Calculated properties

r²SCAN predicts that Ag on Zn's site next to interstitial H in zinc-blende ZnS (F-43m) has a (0/1+) CTL above the VBM of -0.04 eV and a (2-/0) CTL above the VBM of 2.48 eV. r²SCAN predicts that the (110) surface of Lu2Ni3B6 (Cmmm) (ending in 2 B over Lu) has a WF of 4.59 eV. PET-OMAD-S (machine-learned potential) gives monoclinic Y2C3N6 (C2/m, No. 12) ((001) plane strained biaxially by -4.5%, remaining dimensions unchanged) a minimum optical phonon frequency ω_min at the Γ point (imaginary modes negative) of 113.4 1/cm. r2SCAN+rVV10 gives PaSnSe3 (P21/m) a b-axis electron effective mass of 0.30 m₀, an electron effective mass perpendicular to the bc plane of 0.73 m₀ and an effective mass of electrons along the crystallographic c axis of 4.3 m₀. HSE06 predicts that hexagonal Al2AgPdTi2 (P-6m2, No. 187) has a N(E) within ~0.2 eV of E_F of 0.515 states/eV per atom. LDA gives V_Te[0] in tetragonal NpSbTe (P4/nmm, No. 129) (24-atom cell, μ_i = μ_i(pure element)) (remark: doubtful: it includes the strain energy of another functional's geometry) a formation energy of 3.57 eV. r²SCAN gives tetragonal AlBe2LiSe4 (I-42m, No. 121) a Li-site V_zz of -0.025 ×10²¹ V/m², a η_Q(Li) of 0.00, a Li quadrupolar coupling constant C_Q (absolute value) of 0.024 MHz, a highest pure quadrupole resonance frequency of lithium of 0.012 MHz, a Be-site V_zz of 0.098 ×10²¹ V/m² and a η_Q(Be) of 0.00. r2SCAN+D3(BJ)-ATM gives monoclinic Hg5Cd3Te8 (Cm, No. 8) a calculated electronic gap between occupied and empty levels of 0.036 eV. r2SCAN+rVV10 predicts that a film of cubic cobalt disilicide (110) on orthorhombic distrontium silicide (100) has a closest atomic contact across the interface of 3.14 Å and an interface dipole (ID) of 2.83 eV. HSE06 + SOC gives germanium/In0.25Al0.75As0.25P0.75, strained to Ge (110) (remark: this method failed a lab check: barrier for electrons) an E_c(second layer) - E_c(first layer) of -0.018 eV. r2SCAN+U predicts that orthorhombic Pd3CoO6 (Cmmm, No. 65) has an E_form of -0.80 eV per atom. r²SCAN predicts that Y4Pd2Cu (R-3m) has a shortest Y–Pd bond length of 2.99 Å and a shortest Y–Cu bond length of 3.00 Å. r2SCAN+U gives triclinic Ni7Li4O14 (P-1, No. 2) an energy above the ground-state hull of 39 meV atom⁻¹ and a ρ_calc of 4.76 g/cc. PET-OMat-S (machine-learned potential) predicts that tetragonal ZnCu4Ge2 (P4/mmm, No. 123) has a bulk modulus of 99 GPa. HSE06 predicts that Tl_Pb in tetragonal Ti3ZrPb4O12 (I4mm, No. 107) has a (1-/1+) CTL above the VBM of 0.76 eV and a (1-/1+) CTL below the CBM of 2.57 eV. r2SCAN+rVV10 predicts that tetragonal SnCd2SiAs4 (I-42m, No. 121) (temperature: 600 K) has a phonon frequency at which cumulative κ_lat reaches 50% of the total of 32 1/cm and a phonon frequency at which cumulative κ_lat reaches 90% of the total of 88 1/cm. r²SCAN predicts that tetragonal Zn5AgPd2Mg2 (P4/mbm, No. 127) has a shortest Mg–Pd bond length of 2.56 Å, a shortest Pd–Zn bond length of 2.56 Å and a shortest Ag–Zn bond length of 2.80 Å. r²SCAN predicts that tetragonal Ga3Co4Sc (P4/mmm, No. 123) has a per-atom electron population of the occupied Ga(4p) states of 2.5 and a Ga 4p-band center vs. E_F (occupied states) of -3.86 eV. HSE06 gives F_i in orthorhombic KF·2H2O (Pmc2_1, No. 26) a (0/1+) CTL above the VBM of 1.41 eV, a (0/1+) CTL below the CBM of 5.86 eV, a (1-/0) CTL above the VBM of 2.13 eV and a (1-/0) CTL below the CBM of 5.15 eV. r²SCAN predicts that tetragonal PtZnTeO6 (P4_2nm, No. 102) (temperature: 300 K) has a phonon frequency at which cumulative κ_lat reaches 50% of the total of 82 1/cm and a phonon frequency at which cumulative κ_lat reaches 90% of the total of 176 1/cm. r2SCAN+rVV10 predicts that rhombohedral Ti4CN3 (R-3m, No. 166) has a modulus of rigidity of 210 GPa and an elastic modulus (E) of 508 GPa. r2SCAN, from the optical spectrum predicts that cubic MoRbO3 (Pm-3m, No. 221) has a Drude plasma frequency of 4.95 eV. r2SCAN+rVV10 predicts that P42/mnm TaO2(110) on C2/c ZnSiO3(100) (remark: this method failed a lab check: work of separation) has a work of separation per unit area of 1.10 J/m². r²SCAN gives orthorhombic ZnCuNa2F8 (Cmmm, No. 65) a Na-site V_zz of -0.84 ×10²¹ V/m², a η_Q(Na) of 0.18, a Na quadrupolar coupling constant C_Q (absolute value) of 2.12 MHz, a highest pure quadrupole resonance frequency of sodium of 1.07 MHz, a Cu-site V_zz of -0.98 ×10²¹ V/m² and a η_Q(Cu) of 0.91.